Simulation summary

| Crystal | Symmetry | Method | r2SCAN superconducting transition temperature from isotropic Eliashberg theory [K] |
|---|---|---|---|
| monoclinic WSc2C2 | C2/c, monoclinic | isotropic Eliashberg theory in r2SCAN | 0.1 |
| D022 TaPd3 | I4/mmm | isotropic Eliashberg theory in r2SCAN | 0.0 |